Q: What does r2SCAN+rVV10 give for ThOSe (001)/SiSe2 (110)?
A: The work of separation is 0.358 J/m², the d_min (film–substrate) is 3.43 Å and the interface dipole is 1.06 eV.

Q: What does r2SCAN+U give for NiNb2O6 (nickel niobate) (space group P321, trigonal)?
A: The energy offset ΔE to the next same-spin valence band is 0.00 eV.

Q: What does r2SCAN shifted to the HSE06 gap give for CHA-type silica?
A: The E_onset (direct absorption, α = 1/μm) is 9.11 eV, the computed absorption onset energy minus bandgap is 1.56 eV, the E_onset (direct absorption, α = 10/μm) is 9.53 eV, the direct contribution to the absorption coefficient at 589 nm is 0.00 per μm and the η_max of an ideal 0.5 μm thick solar cell (direct transitions only) is 0.0 %.

Task: estimate the HSEsol result for a (010)-oriented Ca2SnSe4 surface (space group Pbam, orthorhombic) (t_film = 17.5 Å).
Answer: surface electron affinity (EA) 4.51 eV

Task: estimate the r²SCAN result for Mg3TiPt4 (space group Pmma, orthorhombic).
Answer: 3d-projected electron count per Ti site in the occupied bands 2.8, occupied Ti 3d band center relative to the Fermi level -2.77 eV, 5d-projected electron count per Pt site in the occupied bands 9.2 and occupied Pt 5d band center relative to the Fermi level -3.67 eV

Task: estimate the r²SCAN result for ordered Cd0.5Zn0.5Te (space group I-42d, tetragonal).
Answer: magnetic moment 0.00 Bohr magnetons per atom

Q: What does r²SCAN give for CsVSe2 (space group C2/c, monoclinic) (magnetic ordering: ferromagnetic)?
A: The density of states within about 0.4 eV of the Fermi energy is 0.615 states/eV per atom, the spin polarization near E_F is 20.58 % and the highest spin moment of any atom is 1.153 μB.

Q: What does r2SCAN+rVV10 give for HoTl (100)/orthorhombic BaTiO3 (100)?
A: The d_min (film–substrate) is 2.20 Å and the interface dipole is -0.697 eV.

Q: What does PBEsol give for calcium ferrite-type CaAl2O4 (ε_biax = +1.5% in the (001) plane)?
A: The computed band gap E_g is 4.94 eV.

Task: estimate the HSE06 result for AgSnF6 (space group P-1, triclinic).
Answer: computed band gap E_g 2.88 eV

Q: What does r²SCAN give for Cr2RhIr5 (space group Amm2, orthorhombic)?
A: The volume per atom is 13.6 A^3/atom.

Q: What does r²SCAN give for spinel zinc gallate?
A: The electron-phonon contribution to the band gap temperature coefficient at 300 K (fixed lattice) is -0.45 meV/K, the explicit (electron-phonon) part of the zero-point shift of E_g is -388 meV and the explicit electron-phonon contribution to the E_g shift at 300 K (zero-point plus thermal) is -452 meV.

Q: What does r2SCAN with HSE06 band edges give for antisite Ga on the As sublattice in α-quartz-type gallium arsenate (space group P3121, trigonal) (in the growth limit that most favours this defect)?
A: The defect formation energy E^f for a mid-gap Fermi level is 4.49 eV.

Task: estimate the r²SCAN result for Cd2PtSn (space group Cmc21, orthorhombic) (+0.5% uniaxial deformation along [001]).
Answer: length of lattice vector a 3.981 Å, lattice constant b 9.813 Å, length of lattice vector c 8.623 Å, crystallographic density D_x 10.62 g/cm^3, average distance from each atom to its closest neighbor 2.776 Å and shortest Cd–X distance (X in the first shell) 2.815 Å

Task: estimate the PET-OMAD-S (machine-learned potential) result for TiNb2Mo3 (space group P4/mmm) (remark: without LO-TO splitting).
Answer: highest optical phonon frequency at Γ 271 cm-1

Task: estimate the r²SCAN result for La3Mg2Au2Si4 (space group Immm, orthorhombic).
Answer: 44 component of the elastic stiffness tensor in Voigt notation 53.5 GPa, 55 component of the elastic stiffness tensor in Voigt notation 50.9 GPa and 66 component of the elastic stiffness tensor in Voigt notation 48.9 GPa